crystal, symmetry, functional, remark, result, lab value
calcium digermanide, "I4₁/amd, tetragonal", r²SCAN, -, ΔEf -0.4 eV atom⁻¹, -
Si1 Ta1 V2, "I4̄2m, tetragonal", r²SCAN, -, volumetric mass density 8.93 g/cm3; energy of cohesion 5.88 eV atom⁻¹; Fermi-level density of states 0.55 per eV per atom, -
Pb1 Sc2 Se4, "R3̄m, rhombohedral", r²SCAN, -, volumetric mass density 5.51 g/cm3; energy relative to competing phases 88 meV per atom; energy of cohesion 4.51 eV atom⁻¹, "Pb1 Sc2 Se4 (orthorhombic): density = 5.9808 g/cm³ (calculated from lattice parameters, X-ray diffraction)"
U9C3P2S4, P-3m1, r²SCAN, the magnetic order is undecided, largest atomic magnetic moment 2.22 μB; magnetization 0.40 T; absolute DOS spin polarization at EF 2 %; energy of the lowest non-ferromagnetic order relative to the ferromagnetic state 0.0 meV per magnetic atom, -
ordered Hf₀.₆Zr₀.₄N, "Immm, orthorhombic", SevenNet-l3i5 (machine-learned potential), -, minimum optical phonon frequency ω_min at the Γ point (imaginary modes negative) 86.23 cm⁻¹, -
Fe1 O3 Zn2, "Cmc2₁, orthorhombic", r2SCAN+U, -, computed band gap 0.1 eV, -
Mn2Co13Be3Si2, I4/mmm, PBE, -, volumetric mass density 7.58 g/cm3; energy relative to competing phases 58 meV per atom; energy of cohesion 4.88 eV atom⁻¹; Fermi-level density of states 0.66 per eV per atom, -
B2 O12 Rb3 V3, "P31m, trigonal", r²SCAN, -, volumetric mass density 3.79 g/cm3; energy of cohesion 5.59 eV atom⁻¹, -